Simulation summary

Calculations on AgCuS [Cmcm] with r2SCAN meta-GGA yield an rms vibrational amplitude of silver along a single axis at T = 298 K of 0.195 Å, an rms vibrational amplitude of copper along a single axis at T = 298 K of 0.145 Å and an rms vibrational amplitude of sulfur along a single axis at T = 298 K of 0.128 Å.